Computed values

Crystal	Symmetry	Case	Method	Result
Ni6CuNb	Cmmm	at 2 GPa	BEEF-vdW	density of states within about 0.2 eV of the Fermi level 1.097 states/eV per atom
ZrHfO4	P21/c	-	r2SCAN	electrons per atom (filled shells, Hf 5d) 1.6; band centre from the valence band top (filled shells, Hf 5d) -3.28 eV; electrons per atom (filled shells, Zr 4d) 1.7; band centre from the valence band top (filled shells, Zr 4d) -3.30 eV; electrons per atom (filled shells, O 2p) 4.9; band centre from the valence band top (filled shells, O 2p) -2.28 eV
BiInSb2O6	Pc	-	PBEsol	static dielectric constant 16.4
Sr3AgSbO6	R-3c	-	r²SCAN shifted to the HSE06 gap	onset of direct absorption at 1 per μm 4.63 eV; calculated onset above band gap 1.13 eV; onset of direct absorption at 10 per μm 5.48 eV; direct absorption at 589 nm 0.00 per μm; efficiency of an ideal solar cell 0.5 μm thick by direct absorption 0.0 %
HgAgF4	I4/mcm	-	r2SCAN	mean phonon frequency (Ag) 147 cm-1; mean phonon frequency (Hg) 92 cm-1; mean phonon frequency (F) 249 cm-1
trigonal BaSb2O6(11-20) on top of monoclinic SrGa4O7(100)	-	-	r²SCAN+rVV10	work of separation 1.45 J/m²; shortest distance across 1.88 Å; interface dipole 0.834 eV
La2Ni2Ga3Sn	Cmmm	-	r2SCAN	absorption of a small sphere in water (400 to 700 nm) 19 μm²/μm³; absorption of a small sphere in water (700 to 1350 nm) 6.7 μm²/μm³
KGeO(PO4)	Pna21	-	r2SCAN	electrons per atom (filled shells, K 3p) 6.0; band centre from the valence band top (filled shells, K 3p) -11.06 eV; electrons per atom (filled shells, Ge 4s) 0.6; band centre from the valence band top (filled shells, Ge 4s) -8.40 eV; electrons per atom (filled shells, Ge 4p) 1.0; band centre from the valence band top (filled shells, Ge 4p) -5.54 eV